Calculations on tetragonal Co3Ni2 (P4/mmm, no. 123) with MEAM (force field) yield a unit cell volume of 110.2 Å³ and a number of formula units Z of 2.
Calculations on rhombohedral Mg2Cd3S4Te (R3m, no. 160) with MACE-MPA-0 (machine-learned potential) yield a cell volume (hexagonal axes, 30 atoms) of 819.4 Å³.
Calculations on orthorhombic Cs2PtTe2 (Immm, no. 71) with r²SCAN+rVV10 yield a cell volume (Z = 2) of 374.6 Å³ and a volume per atom of 37.46 Å³.
With PBEsol, we obtain for monoclinic Bi2GaS4I (C2/m, no. 12) a conventional cell volume (Z = 2) of 414.8 Å³ and a volume per atom of 25.93 Å³.
With r²SCAN+rVV10, we obtain for orthorhombic yttrium monoaluminate a conventional cell volume of 202.2 Å³ and a number of atoms in the cell of 20.
With SevenNet-0 (machine-learned potential), we obtain for Ba2YRuO6 (Fm-3m) a unit cell volume (40 atoms) of 604.3 Å³.
Calculations on tetragonal (H3O)2TiF6 (P41212, no. 92) with r²SCAN+rVV10 yield a unit cell volume (60 atoms) of 562.2 Å³ and a volume per atom of 9.370 Å³.
With PBEsol, we obtain for tetragonal Zr2TaAu2 (I4/mmm, no. 139) a cell volume V (10 atoms) of 188.9 Å³ and a volume per atom of 18.89 Å³.
With rev-vdW-DF2, we obtain for monoclinic ZrTeSe4 (C2/m, no. 12) a conventional cell volume (12 atoms) of 318.9 Å³ and a volume per atom of 26.58 Å³.
With r²SCAN, we obtain for orthorhombic La2Ir3Ge4 (Cmcm, no. 63) a unit cell volume of 706.0 Å³ and a number of formula units Z of 4.
Calculations on rhombohedral RhO(OH) (rhodium(III) oxide hydroxide) (R3m, no. 160) with r²SCAN+rVV10 yield a volume of the unit cell (hexagonal axes, Z = 3) of 110.0 Å³.
With PET-OMat-S (machine-learned potential), we obtain for monoclinic ZrTa2IrCo8 (Cm, no. 8) a cell volume V (Z = 2) of 304.8 Å³ and a volume per atom of 12.70 Å³.
With HSE06, we obtain for cubic ScIn3N4 (P-43m, no. 215) a volume of the conventional unit cell (8 atoms) of 121.5 Å³.
With MACE-MPA-0 (machine-learned potential), we obtain for L12 PuPd3 (Pm-3m, no. 221) a volume of the conventional unit cell (Z = 1) of 71.71 Å³ and a volume per atom of 17.93 Å³.
With r²SCAN+rVV10, we obtain for tetragonal Na3CdOF3 (P4/mmm, no. 123) a unit cell volume (Z = 1) of 97.84 Å³ and a volume per atom of 12.23 Å³.
With r²SCAN+rVV10, we obtain for C15H14CuIN6O2 (P-1) a unit cell volume of 818.2 Å³, a number of formula units Z of 2 and a volume per atom of 10.49 Å³.